Computed values

Task: estimate the r2SCAN meta-GGA result for rhombohedral MgZr(BO3)2 [R-3].
Answer: constant-volume heat capacity at 50 K 13 J/(mol K), constant-volume heat capacity at 100 K 51 J/(mol K), constant-volume heat capacity at 200 K 116 J/(mol K), constant-volume heat capacity at 298 K 155 J/(mol K), constant-volume heat capacity at 600 K 211 J/(mol K) and constant-volume heat capacity at 1000 K 233 J/(mol K)

Q: What does r2SCAN meta-GGA give for trigonal Hf8Zn2C3N3 [P-3m1]?
A: The hull distance is 91 meV per atom, the atomization energy per atom is 6.85 eV atom⁻¹, the DOS at the Fermi level is 0.29 per eV per atom, the unrenormalized Sommerfeld coefficient γ0 is 10.9 mJ/(mol K²), the ρ_calc is 12.15 g/cm3 and the formation energy per atom including spin-orbit coupling is -1.163 eV atom⁻¹.

Task: estimate the r2SCAN meta-GGA result for L12 zirconium trialuminide (ZrAl3).
Answer: hull distance 24 meV per atom, atomization energy per atom 4.62 eV atom⁻¹, DOS at the Fermi level 0.42 per eV per atom, unrenormalized Sommerfeld coefficient γ0 3.96 mJ/(mol K²) and ρ_calc 4.19 g/cm3
In the lab, ZrAl3 (tetragonal, I4/mmm) shows a density of 4.1 g/cm³. In the lab, ZrAl3 (tetragonal, I4/mmm) shows a Sommerfeld coefficient of 2.7 mJ/(mol K²).

Task: estimate the r2SCAN+U result for orthorhombic MnSn2TeO8 [Cmmm].
Answer: DOS at the Fermi level 0.10 per eV per atom, unrenormalized Sommerfeld coefficient γ0 2.8 mJ/(mol K²), ρ_calc 6.36 g/cm3 and formation energy per atom including spin-orbit coupling -1.701 eV atom⁻¹

Q: What does PBEsol+DMFT give for orthorhombic PtNiGeSi [Pmm2]?
A: The linear specific heat coefficient γ is 2.508 mJ/(mol K²).

Task: estimate the PBEsol+DMFT result for trigonal W3VSe3Te5 [P3m1].
Answer: linear specific heat coefficient γ 22.48 mJ/(mol K²)

Q: What does r2SCAN meta-GGA give for rhombohedral CaPd4ZnSn2 [R-3m]?
A: The hull distance is 61 meV per atom, the atomization energy per atom is 3.92 eV atom⁻¹, the DOS at the Fermi level is 0.37 per eV per atom, the unrenormalized Sommerfeld coefficient γ0 is 7.04 mJ/(mol K²), the ρ_calc is 8.71 g/cm3 and the formation energy per atom including spin-orbit coupling is -0.609 eV atom⁻¹.

Q: What does r2SCAN meta-GGA give for orthorhombic Mg6GaSi [Amm2]?
A: The hull distance is 98 meV per atom, the atomization energy per atom is 2.26 eV atom⁻¹, the DOS at the Fermi level is 0.38 per eV per atom, the unrenormalized Sommerfeld coefficient γ0 is 7.04 mJ/(mol K²) and the ρ_calc is 2.50 g/cm3.

Task: estimate the PBEsol+DMFT at 600 K with a fixed double counting result for Ti3Si [Pm-3n] (double counting: fixed, bands: pbesol, kelvin: 600).
Answer: DMFT magnetic-ion character of the band-edge states (lesser of the two edge values, 0 if there is no gap or a broad band defines it) 0.00 % and electronic heat capacity coefficient by DMFT 17.6 mJ/(mol K²)

Q: What does r2SCAN meta-GGA give for MAB phase manganese aluminum boride (Mn2AlB2)?
A: The hull distance is 0.0 meV per atom, the atomization energy per atom is 4.88 eV atom⁻¹, the DOS at the Fermi level is 0.36 per eV per atom, the unrenormalized Sommerfeld coefficient γ0 is 4.20 mJ/(mol K²) and the ρ_calc is 5.49 g/cm3.

Q: What does r2SCAN+U give for monoclinic Ni2Si(P2O7)2 [C2/c]?
A: The constant-volume heat capacity at 50 K is 42 J/(mol K), the constant-volume heat capacity at 100 K is 126 J/(mol K), the constant-volume heat capacity at 200 K is 248 J/(mol K), the constant-volume heat capacity at 298 K is 326 J/(mol K), the constant-volume heat capacity at 600 K is 441 J/(mol K) and the constant-volume heat capacity at 1000 K is 489 J/(mol K).

Task: estimate the r2SCAN meta-GGA result for trigonal Ba3Mg2PuO9 [P-3m1].
Answer: hull distance 49 meV per atom, atomization energy per atom 5.35 eV atom⁻¹, DOS at the Fermi level 0.15 per eV per atom, unrenormalized Sommerfeld coefficient γ0 5.2 mJ/(mol K²), ρ_calc 6.61 g/cm3 and formation energy per atom including spin-orbit coupling -2.836 eV atom⁻¹